Crystal  Symmetry  System  Method  Remark  Result
BiRh2Se2  P2_1/m  -  DFT (r2SCAN)  -  electronic DOS at the Fermi energy 0.50 per eV per atom
Ba2Pt6AlAs  R-3m  -  DFT (r2SCAN)  -  bulk modulus B 113 GPa
InGaGeAs2  Imm2  -  hybrid DFT (HSE06)  -  calculated VBM–CBM gap 0.63 eV
Ra2InRuO6  Fm-3m  -  DFT (r2SCAN)  -  main component Vzz of the EFG tensor at Ra 0.60 ×10²¹ V/m²; quadrupole asymmetry parameter for radium 0.00; main component Vzz of the EFG tensor at In -0.014 ×10²¹ V/m²; quadrupole asymmetry parameter for indium 0.00; absolute value of the nuclear quadrupole coupling constant of indium 0.255 MHz; highest In NQR frequency 0.042 MHz
Cu4TiTe4  I-42m  -  DFT (r2SCAN)  -  mean vibrational wavenumber of the Cu sublattice 127 cm-1; mean vibrational wavenumber of the Ti sublattice 245 cm-1; mean vibrational wavenumber of the Te sublattice 120 cm-1
monoclinic hafnium oxide  P2_1/c  scandium–strontium defect pair (Sc_Hf–Sr_Hf)  PBE0  the host may rearrange around Sc_Hf–Sr_Hf(0); the host may rearrange around Sc_Hf–Sr_Hf(-1)  (-/0) level relative to the valence band maximum 1.30 eV
nickel(II) telluride (NiTe)  R-3m  -  HSE12s+SOC  -  calculated VBM–CBM gap 0.00 eV
TaMo2B2  P4/mbm  -  r2SCAN+SOC  -  DOS within ~0.2 eV of EF 0.434 states/eV per atom